According to r2SCAN meta-GGA, MgCoSi (space group P4/nmm) has a D_calc of 4.26 g/cc, an energy above the convex hull of competing phases of 1 meV/atom, an E_coh of 4.02 eV/atom and a N(EF) of 0.39 per eV per atom.